Crystal	Space group	Case	Functional	Static frequency of the softest supercell mode at 600 K from SCPH with an r2SCAN-corrected MLIP [1/cm]	Lowest cell-doubling ω_static (SCPH, 600 K, r2SCAN-corrected MLP) [1/cm]	Static frequency of the lowest Γ-point optical phonon at 600 K from SCPH with an r2SCAN-corrected potential [1/cm]	Anharmonicity score σ^A with quantum zero-point fluctuations at 600 K from SCPH using an r2SCAN-corrected machine-learned potential	Vibrational free energy at 600 K from SCPH with an r2SCAN-corrected potential [meV per atom]	Vibrational entropy at 600 K from SCPH with an r2SCAN-corrected machine-learning potential [J/(mol K)]
CuNi6O12	C2/m	temperature: 600	self-consistent phonons (a learned potential corrected by r2SCAN+rVV10, on DFT's structure as the potential relaxed it when warm)	29	101	29	0.33	-13.3	542